DFT results

At the DFT (r2SCAN) level, cubic tellurium(IV) oxide (TeO2) (space group Fm-3m, no. 225) shows a volume of the unit cell of 151.9 Å³ and a number of formula units Z of 4.

According to DFT (r2SCAN), orthorhombic BCuIr (space group Fdd2, no. 43) has a unit cell volume of 561.3 Å³ and a number of atoms in the cell of 48.

At the DFT-PBEsol level, tetragonal TiY8 (space group I4/mmm, no. 139) shows a volume of the unit cell of 520.0 Å³ and a number of formula units Z of 2.

According to SevenNet-0 (machine-learned potential), D1a MoNi4 has a unit cell volume (10 atoms) of 117.1 Å³ and a volume per atom of 11.71 Å³.

According to hybrid DFT (HSE06), orthorhombic CrOs3 (space group Pmmn, no. 59) has a volume of the conventional unit cell (8 atoms) of 105.7 Å³.

At the DFT-PBEsol level, trigonal Pt2Rh7 (space group P-31m, no. 162) shows a conventional cell volume of 124.7 Å³, a number of atoms in the cell of 9 and a volume per atom of 13.86 Å³.

According to DFT-PBE, orthorhombic AsBa2MnP (space group Cmc2_1, no. 36) has a volume of the conventional unit cell (Z = 4) of 605.2 Å³.

At the MACE-MPA-0 (machine-learned potential) level, orthorhombic Co2Fe2NiPt (space group Amm2, no. 38) shows a conventional cell volume (Z = 2) of 147.4 Å³.